Calculated properties

Q: What does PET-OMat-S (machine-learned potential) give for Ta3NbCo8 (R3m, no. 160)?
A: The unit cell volume (hexagonal axes) is 454.8 Å³ and the number of formula units Z is 3.

Task: estimate the PBEsol result for GaAl3N4 (Cm, no. 8).
Answer: unit cell volume 171.0 Å³ and number of formula units Z 2

Task: estimate the r²SCAN result for Ba3Dy4O9 (R32, no. 155).
Answer: unit cell volume (hexagonal axes, 48 atoms) 817.0 Å³

Task: estimate the HSE06 result for LiSm3SiSe4S3 (P63, no. 173).
Answer: unit cell volume 539.3 Å³ and number of formula units Z 2

Task: estimate the r²SCAN+rVV10 result for Heusler ScPd2Ga.
Answer: unit cell volume 251.4 Å³ and number of formula units Z 4

Task: estimate the LDA result for SrZn2O3 (Immm, no. 71).
Answer: unit cell volume 140.5 Å³ and number of atoms in the cell 12

Q: What does r²SCAN give for AuCuIn2Si4 (P3m1, no. 156)?
A: The unit cell volume is 153.2 Å³ and the number of formula units Z is 1.

Q: What does r²SCAN give for Nb2Co2InBi (I-42d)?
A: The unit cell volume is 429.8 Å³ and the number of atoms in the cell is 24.

Task: estimate the PBE result for SnSi5 (Imm2, no. 44).
Answer: unit cell volume 275.8 Å³ and number of formula units Z 2

Q: What does PET-OMat-S (machine-learned potential) give for TiAl3-type InPd3 (I4/mmm, no. 139)?
A: The unit cell volume is 131.6 Å³ and the number of atoms in the cell is 8.

Task: estimate the r²SCAN+rVV10 result for 1T-CrTe2 (P-3m1, no. 164).
Answer: unit cell volume 77.97 Å³ and number of atoms in the cell 3

Task: estimate the r²SCAN+rVV10 result for Mg2Ga2Te5 (P-3m1).
Answer: unit cell volume 266.9 Å³ and number of formula units Z 1

Q: What does r²SCAN give for HfTaC2 (Pm)?
A: The unit cell volume (Z = 3) is 140.7 Å³ and the volume per atom is 11.72 Å³.

Task: estimate the r²SCAN result for GeSi8As7 (P2/m, no. 10).
Answer: unit cell volume 779.8 Å³ and number of atoms in the cell 32

Q: What does PET-OMat-S (machine-learned potential) give for CaMn2Sb2 (P-3m1, no. 164)?
A: The unit cell volume is 133.6 Å³ and the number of formula units Z is 1.

Q: What does r²SCANh give for Ag2MgSiTe4 (I-4, no. 82)?
A: The unit cell volume (16 atoms) is 499.2 Å³.